First-principles data

At the r²SCAN level, Co₂Mn₂LiSb₂ (P4̄m2) shows a total magnetic moment per formula unit of 7.03 μ_B.

According to GGA-PBE, Bi₂Th (P4/nmm) has a total magnetic moment of 0.00 μB/formula unit.

At the r²SCAN level, InNiSe₂ (Cc) shows a magnetic moment of 1.0 μB/formula unit.

At the r²SCAN level, Li7Au2 (P-3m1) shows a net moment of 0.00 μB/formula unit.

According to HSEsol, Pr2O2Te (P-3m1) (remark: another spin order may be lower) has a magnetic moment of 4.0 μB/formula unit.

According to r²SCAN, NiMnPI (P3m1) (remark: doubtful; another spin order may be lower) has a total spin moment of 3.02 μB per formula unit.

At the BEEF-vdW level, LaNa (P3̄m1) shows a total magnetic moment of 0.00 μB/formula unit.

At the GGA-PBEsol level, Mg2Cu3O5 (Imm2) (remark: another spin order may be lower) shows a magnetic moment per formula unit of 2.64 μB.

According to GAM, BiIrSrBaO₆ (P1) (remark: another spin order may be lower) has a total spin moment of 2.00 μB per formula unit.

According to r²SCAN, Pd₂B (Pbcn) has a net moment of 0.00 μB/formula unit.

According to r²SCAN+rVV10, NbAsTe (Immm) has a net magnetisation of 0.00 μB per formula unit.

According to r²SCAN, YNi2Ga3 (P6/mmm) has a total spin moment of 0.00 μB/formula unit.